Simulation summary

* karrooite (MgO₅Ti₂): HSE (remark: with a line 73% as strong at 632 cm⁻¹) frequency of the strongest Raman line in HSE06 159 cm⁻¹